Calculations on Li6SbN in Cmme with r2SCAN+rVV10 yield a unit-cell volume (Z = 4) of 457.3 Å³.

Calculations on SrCa2MgPd in P4/mmm with r2SCAN meta-GGA yield a cell volume of 168.4 Å³, a number of formula units Z of 1 and a volume per atom of 33.69 Å³.